First-principles data

According to DFT-r2SCAN, monoclinic Cd3In2GaSb3S3 (space group Cm) has a unit cell volume of 703.0 Å³ and a number of formula units Z of 2.
At the DFT-PBEsol level, MoP2 (space group Cmc21) shows a unit cell volume (Z = 4) of 172.4 Å³ and a volume per atom of 14.36 Å³.
At the PET-OMAD-S (machine-learned potential) level, orthorhombic MgSnSSe (space group Pmm2) shows a unit cell volume (4 atoms) of 90.42 Å³ and a volume per atom of 22.60 Å³.
According to DFT-r2SCAN, tetragonal Nb3Ru4Ir (space group I4/mmm) has a unit cell volume of 243.9 Å³ and a number of atoms in the cell of 16.
At the DFT (LDA) level, orthorhombic KLi2Sb (space group Pmmn) shows a unit cell volume of 201.3 Å³ and a number of formula units Z of 2.
According to DFT-r2SCAN, Sc2PbSnO6 (space group R-3) has a unit cell volume (hexagonal axes) of 423.5 Å³ and a number of formula units Z of 3.
At the DFT-HSE06 level, trigonal SnCu2Zn3O6 (space group P31m) shows a unit cell volume of 152.7 Å³ and a number of atoms in the cell of 12.
At the OFR2 level, B2 MnPd (space group Pm-3m) (remark: not the ground state) shows a unit cell volume (Z = 1) of 29.22 Å³.
At the BEEF-vdW level, Y2Os2CGe2 (space group C2/m) shows a unit cell volume (Z = 2) of 249.0 Å³.
At the r²SCAN+rVV10 level, monoclinic Tl2MoSe4 (space group C2) shows a unit cell volume of 1533 Å³ and a number of formula units Z of 8.
At the DFT-r2SCAN level, monoclinic Ba3Sr3Ca (space group C2/m) shows a unit cell volume of 1724 Å³ and a number of atoms in the cell of 28.
According to DFT-r2SCAN, tetragonal BiCo2O6 (space group P42/mnm) has a unit cell volume of 187.4 Å³ and a number of formula units Z of 2.
According to r²SCAN+rVV10, triclinic C16H22O2 (space group P-1) has a unit cell volume (80 atoms) of 658.4 Å³.
At the DFT (LDA) level, rhombohedral InGa4As4Sb (space group R3m) shows a unit cell volume (hexagonal axes) of 731.6 Å³, a number of formula units Z of 3 and a volume per atom of 24.39 Å³.
According to DFT-r2SCAN, monoclinic Mg3Nb2N5 (space group C2/m) has a unit cell volume (20 atoms) of 206.2 Å³.
At the DFT (LDA) level, SrCaCuSb (space group I-4m2) shows a unit cell volume of 205.0 Å³ and a number of formula units Z of 2.
According to DFT-PBEsol, tetragonal LaAgGa2Al (space group I-4m2) has a unit cell volume of 198.9 Å³ and a number of formula units Z of 2.
At the DFT-PBEsol level, orthorhombic Ba2ScNbO6 (space group Pmm2) shows a unit cell volume (10 atoms) of 139.0 Å³.
At the r²SCAN+rVV10 level, triclinic C18H22N4O8 (space group P-1) shows a unit cell volume of 454.5 Å³, a number of formula units Z of 1 and a volume per atom of 8.740 Å³.
According to DFT-r2SCAN, orthorhombic W3ZnCd2Al6 (space group Fmmm) has a unit cell volume (Z = 4) of 753.4 Å³.
According to PET-OMat-S (machine-learned potential), monoclinic Hf2IrPdSi2 (space group P21/c) has a unit cell volume of 386.2 Å³ and a number of atoms in the cell of 24.
At the DFT-r2SCAN level, tetragonal ScCrP (space group P4/nmm) shows a unit cell volume of 93.84 Å³ and a number of atoms in the cell of 6.
According to DFT-r2SCAN, monoclinic Ba6NiIn2 (space group P21/c) has a unit cell volume (18 atoms) of 836.6 Å³.
At the DFT-r2SCAN level, rhombohedral TiTa2SiC4 (space group R3m) shows a unit cell volume (hexagonal axes) of 247.3 Å³ and a number of formula units Z of 3.
According to TPSS, orthorhombic LaAu2 (space group Imma) has a unit cell volume of 283.4 Å³ and a number of atoms in the cell of 12.
At the SevenNet-0 (machine-learned potential) level, orthorhombic Ca2SrTi3O9 (space group Amm2) shows a unit cell volume of 361.1 Å³ and a number of formula units Z of 2.
According to SevenNet-l3i5+D3(BJ) (machine-learned potential), In2AlAsSb2 (space group P3m1) has a unit cell volume (Z = 1) of 185.2 Å³.
At the PBE+D3(BJ) level, trigonal Mo2SSe3 (space group P3m1) shows a unit cell volume of 114.2 Å³ and a number of formula units Z of 1.
At the DFT-r2SCAN level, monoclinic In2Ga2AsSc3N8 (space group Pm) shows a unit cell volume of 220.0 Å³ and a number of formula units Z of 1.
At the r²SCAN+D4 level, tetragonal AgAl2Te4 (space group P-42m) shows a unit cell volume of 219.7 Å³ and a number of formula units Z of 1.
According to AM05, rhombohedral LiCa2AgCl6 (space group R3) has a unit cell volume (hexagonal axes, Z = 3) of 735.8 Å³.
At the DFT-PBEsol level, orthorhombic HfCoIrSi2 (space group Cmme) shows a unit cell volume (Z = 4) of 282.5 Å³ and a volume per atom of 14.13 Å³.